Calculated properties

Task: estimate the PBE0 result for an As substitutional on Si next to a Hf substitutional on Si (As_Si–Hf_Si) in alpha-quartz SiO2 (remark: As_Si–Hf_Si(-1) has rearranged away from the named sites; the host may rearrange around As_Si–Hf_Si(-1)).
Answer: E_b (energy cost of separating the pair) for As_Si^{-} + Hf_Si^{0} -> (As_Si-Hf_Si)^{-} 1.17 eV

Task: estimate the hybrid DFT (HSE06) result for an Al substitutional on Hf next to a S substitutional on O (Al_Hf–S_O) in monoclinic HfO2 (space group P2_1/c) (remark: a level of Al_Hf–S_O may be missing).
Answer: E_b (energy cost of separating the pair) for Al_Hf^{-} + S_O^{4+} -> (Al_Hf-S_O)^{3+} 4.06 eV and E_b (energy cost of separating the pair) for Al_Hf^{-} + S_O^{0} -> (Al_Hf-S_O)^{-} 1.47 eV

Q: What does PBE0 give for an Al substitutional on Zr next to interstitial H (Al_Zr–H_i) in monoclinic ZrO2 (space group P2_1/c) (remark: the host may rearrange around Al_Zr–H_i(+2); the host may rearrange around Al_Zr(+1))?
A: The E_b (energy cost of separating the pair) for Al_Zr^{+} + H_i^{+} -> (Al_Zr-H_i)^{2+} is 0.09 eV.

Q: What does hybrid DFT (HSE06) give for an In substitutional on Ga next to a Mg substitutional on Ga (In_Ga–Mg_Ga) in monoclinic Ga2O3?
A: The E_b (energy cost of separating the pair) for Fermi level at the host's own trapped hole's level is 0.11 eV, the E_b (energy cost of separating the pair) for Fermi level in the middle of the gap is 0.00 eV, the E_b (energy cost of separating the pair) for Fermi level at the conduction band minimum is 0.00 eV and the E_b (energy cost of separating the pair) for neutral defects is 0.01 eV.

Task: estimate the DFT (r2SCAN) result for a Ge substitutional on Si next to an O substitutional on C (Ge_Si–O_C) in 4H-SiC (space group P6_3mc).
Answer: E_b (energy cost of separating the pair) for Ge_Si^{0} + O_C^{2+} -> (Ge_Si-O_C)^{2+} 0.12 eV, E_b (energy cost of separating the pair) for Ge_Si^{0} + O_C^{+} -> (Ge_Si-O_C)^{+} 0.39 eV and E_b (energy cost of separating the pair) for Ge_Si^{0} + O_C^{0} -> (Ge_Si-O_C)^{0} 0.55 eV

Q: What does DFT (r2SCAN) give for a Ga substitutional on Hf next to a Sc substitutional on Hf (Ga_Hf–Sc_Hf) in ZrHfO4 (space group Pc) (an ordered alloy) (remark: the host may rearrange around Ga_Hf–Sc_Hf(+1); a lower state of Ga_Hf–Sc_Hf(+1) may be missing; the host may rearrange around Ga_Hf(+1))?
A: The E_b (energy cost of separating the pair) for Ga_Hf^{+} + Sc_Hf^{0} -> (Ga_Hf-Sc_Hf)^{+} is 0.64 eV.

Task: estimate the PBE0 result for Al on Si's site next to Ti on Si's site in β-Si3N4 (space group P63/m).
Answer: E_b (energy cost of separating the pair) for Al_Si^{0} + Ti_Si^{0} -> (Al_Si-Ti_Si)^{0} -0.03 eV, E_b (energy cost of separating the pair) for Al_Si^{-} + Ti_Si^{0} -> (Al_Si-Ti_Si)^{-} 0.02 eV and E_b (energy cost of separating the pair) for Al_Si^{-} + Ti_Si^{-} -> (Al_Si-Ti_Si)^{2-} -0.69 eV

Q: What does hybrid DFT (HSE06) give for In on Sn's site next to a vacancy of O in rutile SnO2 (space group P42/mnm)?
A: The E_b (energy cost of separating the pair) for Fermi level at the valence band maximum is 0.43 eV, the E_b (energy cost of separating the pair) for Fermi level in the middle of the gap is 1.23 eV, the E_b (energy cost of separating the pair) for Fermi level at the conduction band minimum is 0.42 eV and the E_b (energy cost of separating the pair) for neutral defects is 2.73 eV.

Q: What does hybrid DFT (HSE06) give for S on N's site next to interstitial N in wurtzite GaN (space group P63mc) (remark: S_N–N_i(+4) has rearranged away from the named sites; S_N–N_i(+4) may not be converged)?
A: The E_b (energy cost of separating the pair) for Fermi level at the valence band maximum is -2.13 eV.

Task: estimate the DFT (r2SCAN) result for Sn on In's site next to a vacancy of O in InGaZnO4 (space group P2/m) (an ordered alloy).
Answer: E_b (energy cost of separating the pair) for Sn_In^{+} + V_O^{2+} -> (Sn_In-V_O)^{3+} -0.81 eV and E_b (energy cost of separating the pair) for Sn_In^{+} + V_O^{0} -> (Sn_In-V_O)^{+} -0.14 eV

Task: estimate the hybrid DFT (HSE06) result for an O substitutional on N next to interstitial H (O_N–H_i) in BN (space group F-43m).
Answer: E_b (energy cost of separating the pair) for Fermi level at the valence band maximum -0.64 eV, E_b (energy cost of separating the pair) for Fermi level in the middle of the gap 0.21 eV, E_b (energy cost of separating the pair) for Fermi level at the conduction band minimum 1.54 eV and E_b (energy cost of separating the pair) for neutral defects 3.77 eV